Calculated properties

Compound  Symmetry  Method  Result
SmRh4B4  P42/nmc  r2SCAN meta-GGA  298 K rms displacement ⟨u_c²⟩^(1/2) of samarium atoms 0.063 Å; rms vibrational amplitude of samarium in a direction perpendicular to c at 298 K 0.071 Å; 298 K rms displacement ⟨u_c²⟩^(1/2) of rhodium atoms 0.067 Å; rms vibrational amplitude of rhodium in a direction perpendicular to c at 298 K 0.066 Å; 298 K rms displacement ⟨u_c²⟩^(1/2) of boron atoms 0.084 Å; rms vibrational amplitude of boron in a direction perpendicular to c at 298 K 0.080 Å
NiPd3  I4/mmm  r2SCAN meta-GGA  optical dielectric constant (real part, 633 nm) -17; ε″(633 nm) 18
CuAu-ordered GaAlAs2  P-4m2  r2SCAN meta-GGA  shear modulus μ 46 GPa; modulus of elasticity 115 GPa
CuRh9Ti2  P4/mmm  SG4  electronic density of states near the Fermi level (within about 0.4 eV) 0.969 states/eV per atom